Calculated properties

ScNiC2 in Amm2; DFT (r2SCAN); G-modulus 104 GPa; elastic modulus (E) 263 GPa; Poisson's ratio σ 0.26; density 5.01 g/cc; hydrostatic bulk modulus 167 GPa; Ranganathan–Ostoja-Starzewski anisotropy index 0.78
a-La2O3, cerium at the lanthanum position, site-averaged; hybrid DFT (HSE06) (remark: this method failed its lab check; a learned potential made the glass; the carrier often lies away from the defect); acceptor level (-1/0) above E_v 4.12 eV; acceptor level (-1/0) below E_c 0.64 eV
Nb3Sn contact on AlN(000-1); DFT (r2SCAN); specific interfacial energy 2.22 J m-2
Li4GeS4 in Pnma; DFT (r2SCAN); conduction-band effective mass along b 0.49 m0; electron effective mass along [100] 0.97 m0; electron effective mass along [001] 1.4 m0
Cs3Pr2PmS6 in C2/m, zirconium at the praseodymium position, growth conditions most conducive to defect formation; r2SCAN+rVV10 with HSE06 band edges (remark: further charges may be stable); energy of defect formation with the Fermi level at the gap centre -0.44 eV
film of Na(110) on YTaO4(001); r2SCAN+rVV10 (remark: this method failed a lab check: work of separation); work of separation per unit area 0.571 J m-2
Na(110)–diamond-type C(001) interface; r2SCAN+rVV10; interfacial distance 1.85 angstrom
MnInBr3 in Pnma; r2SCAN+U+rVV10; B/G ratio 1.92; speed of longitudinal sound waves 2.80 km/s; transverse speed of sound 1.55 km/s; v_m 1.73 km/s; θ_D 169 K; minimum lattice contribution to the thermal conductivity 0.35 W/m·K